- Hg2Zn4TeSSe4 (space group C2): Stillinger-Weber (force field) unit-cell volume 596.9 Å³, number of formula units Z 2
- cubic perovskite CdO3Ti: PET-OMat-S (machine-learned potential) unit-cell volume (Z = 1) 58.79 Å³
- maldonite (Au2Bi): revPBE unit-cell volume 542.5 Å³, number of formula units Z 8
- Cd2Zn2SSe3 (space group Amm2): CAM-B3LYP unit-cell volume 402.0 Å³, number of formula units Z 2
- BiSb (bismuth antimonide) (space group R3m, rhombohedral): PBE unit-cell volume (hexagonal axes, Z = 3) 206.5 Å³
- Br2O3Rb8 (space group P63mc, hexagonal): r²SCAN+rVV10 unit-cell volume (26 atoms) 977.9 Å³
- Fe3RuPtNi intermetallic (space group P3m1, trigonal): MACE-MPA-0 (machine-learned potential) (remark: not the ground state) unit-cell volume 77.96 Å³, number of atoms in the cell 6
- Ga2Se3TeTl2 (space group R3m, rhombohedral): LDA unit-cell volume (hexagonal axes) 669.3 Å³, number of formula units Z 3
- Sr3OS2 (space group P-3m1): LDA unit-cell volume 134.1 Å³, number of formula units Z 1
- L21 Cu2InLu: PET-OMat-S (machine-learned potential) unit-cell volume (Z = 4) 279.2 Å³
- PtCuGaMg (space group F-43m): HSE06 unit-cell volume 234.6 Å³, number of atoms in the cell 16
- Mn2CrO5 (manganese chromium oxide) (space group P-1, triclinic): HSE06 unit-cell volume (16 atoms) 158.4 Å³, volume per atom 9.900 Å³